Calculated properties

formula, symmetry, theory, remark, bulk over shear modulus, longitudinal sound speed [km/s], transverse sound speed [km/s], mean sound speed [km/s], Debye temperature [K], minimum lattice thermal conductivity [W/(m K)]
Sr5Mg4Zn, P4/mmm, r2SCAN, "metallic, and in good metals electrons carry most of the heat", 1.60, 3.76, 2.19, 2.43, 221, 0.42
MgBiBaF7, "P21/c, No. 14", r2SCAN, -, 2.24, 3.68, 1.95, 2.18, 265, 0.70
CsAuTe3, C2/c, r2SCAN+rVV10, -, 2.49, 2.10, 1.08, 1.21, 107, 0.21
Au5Y, "F-43m, No. 216", r2SCAN, "metallic, and in good metals electrons carry most of the heat", 4.80, 3.33, 1.34, 1.52, 168, 0.46
Ta4Sr5O15, "P-3c1, No. 165", r2SCAN, -, 1.89, 5.68, 3.16, 3.52, 442, 1.2
Au3AgLa4, "Pm, No. 6", r2SCAN, "metallic, and in good metals electrons carry most of the heat", 3.84, 3.09, 1.36, 1.54, 151, 0.35
ZnSr2SbP, "Cmc21, No. 36", r2SCAN+rVV10, -, 1.45, 4.25, 2.55, 2.82, 274, 0.55
Co2SrSbF8, "P-1, No. 2", r2SCAN+U, "metallic, and in good metals electrons carry most of the heat", 2.28, 4.43, 2.33, 2.60, 323, 0.88
Ca5Ag4Au, P4/mmm, r2SCAN, "metallic, and in good metals electrons carry most of the heat", 2.56, 3.42, 1.73, 1.94, 198, 0.45
SnGa2O4, "Ama2, No. 40", r2SCAN, -, 2.51, 4.25, 2.17, 2.43, 294, 0.79
ZrNiAl-type AlPdGd, -, r2SCAN, "metallic, and in good metals electrons carry most of the heat", 2.76, 4.25, 2.10, 2.36, 258, 0.63
InRh2Ge, "Pmmn, No. 59", r2SCAN, "metallic, and in good metals electrons carry most of the heat", 2.92, 4.77, 2.32, 2.60, 300, 0.79
Ag5TeO4, C2/m, r2SCAN, "metallic, and in good metals electrons carry most of the heat", 3.16, 4.05, 1.91, 2.15, 261, 0.73
Dy3Cu4Si4, Immm, r2SCAN, "metallic, and in good metals electrons carry most of the heat", 1.39, 5.42, 3.28, 3.63, 423, 1.0
PtYbSi, "Pnma, No. 62", r2SCAN, "metallic, and in good metals electrons carry most of the heat", 2.47, 4.01, 2.06, 2.31, 261, 0.65
Zn3Mn2O7, Cmc21, r2SCAN+U, -, 2.20, 7.38, 3.92, 4.38, 615, 1.9